Formula  Symmetry  Case  Functional  Mean NN distance [Å]  Extent of the slab's atomic coordinates along the surface normal [Å]  Minimum interatomic distance [Å]
calcium gold silver nitride (Ca4AuAgN2)  #38  (010) face, 7.0 Å film  r2SCAN  2.393  5.655  2.189